DFT results

cubic In4Cu [Pm-3m, #221] by r2SCAN -> free-carrier plasma energy averaged over all directions 7.234 eV, (ρλ)_avg over directions 10.91 10⁻¹⁶ Ω m²